| crystal | space group | system | method | photon energy for an interband contribution of 1 to the imaginary permittivity (light polarized along the best-conducting direction or polarization-averaged) [eV] |
|---|---|---|---|---|
| CaCuP | P63/mmc | wavelength: 827, thickness: 10 | r²SCAN, for the best-conducting or the mean polarisation | 1.80 |